At the hybrid DFT (HSE06) level, YAlF₆ (R-3) shows a theoretical band gap of 9.87 eV. At the r2SCAN+rVV10 level, Cs3NiH4F (P4/mmm) shows a theoretical band gap of 0.91 eV. According to hybrid DFT (HSE06), tin dioxide (C2/m) has a theoretical band gap of 3.10 eV. In experiments on SnO2 (tetragonal, P42/mnm), the band gap is 3.54 eV (300 K). At the DD-r2SCANH with spin-orbit coupling level, RbNi(SeH)Se (Cmce) shows a theoretical band gap of 2.12 eV. At the DD-RSH-CAM with spin-orbit coupling level, beta-gallium(II) sulfide shows a theoretical band gap of 2.98 eV. In the lab, it shows a band gap of 2.5 eV. According to DFT (PBEsol), Na2Zn2O3 (P21/c) (-3.6% biaxial strain in the (100) plane, other dimensions held) has a theoretical band gap of 1.22 eV. According to rev-vdW-DF2, an atomically thin sheet of 2H-tungsten ditelluride (P6₃/mmc) (3 layers) has a theoretical band gap of 0.97 eV. When WTe2 (1T', 6-layer polytype) is measured, the band gap is 0.06 eV (quantum spin Hall monolayer on bilayer graphene/6H-SiC, scanning tunneling spectroscopy). According to hybrid DFT (HSE06), Hf₂HgSe (P6₃/mmc) has a theoretical band gap of 0.00 eV. At the HSE06@PBE level, ordered RbBr₀.₅I₀.₅ (P4/mmm) shows a theoretical band gap of 4.14 eV. According to DFT (PBEsol), Th2AsPTe2 (P-4m2) has a theoretical band gap of 0.00 eV. According to hybrid DFT (HSE06), Cs₂LiAgPo₂ (Pmma) has a theoretical band gap of 1.44 eV. According to DFT (r2SCAN), WMoNi₂Si₂ (Cmc2₁) has a theoretical band gap of 0.00 eV. According to DFT (r2SCAN), Ca₂MgTl (Fm-3m) has a theoretical band gap of 0.00 eV. At the G0W0 with spin-orbit coupling level, thallium orthosilicate (I4₁/a) shows a theoretical band gap of 3.75 eV. At the DFT (r2SCAN) level, CsNaLi₃Cl₅ (Pmc2₁) shows a theoretical band gap of 5.84 eV. According to DFT (r2SCAN), Li6CaCd2O6 (R-3) has a theoretical band gap of 3.27 eV. According to HSE06+D3, ordered PdI₀.₅Br₁.₅ (Cc) has a theoretical band gap of 1.83 eV. At the hybrid DFT (HSE06) level, Ba₃P₁₄ (P-1) shows a theoretical band gap of 2.43 eV. According to hybrid DFT (HSE06), NaSO₂ (P2/c) has a theoretical band gap of 3.46 eV. According to r2SCAN+U, AcFeO₃ (R-3c) has a theoretical band gap of 2.77 eV. According to r2SCAN+rVV10, Na2HfSb2 (P-3m1) (no spin) has a theoretical band gap of 0.00 eV. At the DFT (LDA) level, NiGa₂ (P-3m1) shows a theoretical band gap of 0.00 eV. At the hybrid DFT (HSE06) level, Sn3SeS2 (P31) shows a theoretical band gap of 0.37 eV. According to r2SCAN+rVV10, BaMnZnAs₂ (P4/nmm) has a theoretical band gap of 0.16 eV.